First-principles data

- chromium(V) fluoride(1 0 0) surface [Pbcm, orthorhombic], outermost layer F, subsurface F and Cr: r2SCAN+U+rVV10 scalar surface stress ½ Tr f (positive if tensile) 0.1 N/m
- KGdS2 [R-3m], (0001) surface, ending in half a plane of K over S: r2SCAN+rVV10 scalar surface stress ½ Tr f (positive if tensile) -0.1 N/m
- Ru$_{2}$Si (ruthenium silicide) [Pnma, orthorhombic], (1 0 0) slab, outermost layer Ru, subsurface Ru and Si: r²SCAN scalar surface stress ½ Tr f (positive if tensile) 1.2 N/m
- Y$_{2}$CSe(0001) surface [R$\bar{3}$m, rhombohedral], outermost layer a half-occupied layer of Se, subsurface Y: r²SCAN scalar surface stress ½ Tr f (positive if tensile) 0.2 N/m
- HfRh$_{4}$Zn$_{2}$Si (hafnium rhodium zinc silicide) [P4/mmm, tetragonal], (1 1 2) slab, outermost layer 2 Rh, subsurface HfZn$_{2}$Si: r²SCAN scalar surface stress ½ Tr f (positive if tensile) 3.3 N/m
- Sr$_{2}$RhO$_{3}$ (strontium rhodium oxide) [Immm, orthorhombic], (0 0 1) slab, outermost layer O, subsurface Sr: r²SCAN scalar surface stress ½ Tr f (positive if tensile) 2.0 N/m
- Mn-Fe-Al compound MnFeAl$_{2}$ [Pmmm, orthorhombic], (0 1 0) slab, outermost layer a half-occupied layer of Al, subsurface MnFe: r²SCAN scalar surface stress ½ Tr f (positive if tensile) 1.9 N/m
- Hg$_{2}$SeS(1 0 1) surface [I$\bar{4}$2d, tetragonal], outermost layer a half-occupied layer of Hg, subsurface Se: r2SCAN+rVV10 scalar surface stress ½ Tr f (positive if tensile) 0.1 N/m
- Ca$_{5}$Ir$_{3}$O$_{12}$ (calcium iridium oxide) [P$\bar{6}$2m, hexagonal], (10$\bar{1}$0) slab, outermost layer O, subsurface O and CaIr: r²SCAN scalar surface stress ½ Tr f (positive if tensile) 0.2 N/m
- yttrium ruthenate pyrochlore(1 1 0) surface, outermost layer a half-occupied layer of YRu, subsurface 2 O: r²SCAN scalar surface stress ½ Tr f (positive if tensile) 0.3 N/m
- Sc-Mg-In compound Sc$_{3}$Mg$_{2}$In [P$\bar{3}$m1, trigonal], (10$\bar{1}$0) slab, outermost layer ScMg, subsurface ScIn: r²SCAN scalar surface stress ½ Tr f (positive if tensile) 0.5 N/m
- Ti$_{3}$CO$_{3}$(1 0 $\bar{1}$) surface [P2$_{1}$/m, monoclinic], outermost layer O, subsurface O and 3 Ti: r²SCAN scalar surface stress ½ Tr f (positive if tensile) -0.6 N/m
- Ca$_{2}$TiO$_{4}$ (calcium titanium oxide) [Pnma, orthorhombic], (1 0 0) slab, outermost layer Ca, subsurface 2 O: r²SCAN scalar surface stress ½ Tr f (positive if tensile) -0.9 N/m
- V-Rh compound VRh [P4/mmm, tetragonal], (1 0 1) slab, outermost layer VRh, subsurface VRh: r²SCAN scalar surface stress ½ Tr f (positive if tensile) 1.8 N/m
- Cr-Fe-Al compound CrFe$_{3}$Al$_{2}$ [Cmmm, orthorhombic], (0 2 1) slab, outermost layer a half-occupied layer of Al, subsurface Fe: r²SCAN scalar surface stress ½ Tr f (positive if tensile) 1.3 N/m
- γ-MoNi$_{3}$(0 0 1) surface, outermost layer 2 Ni, subsurface MoNi: r²SCAN scalar surface stress ½ Tr f (positive if tensile) 2.0 N/m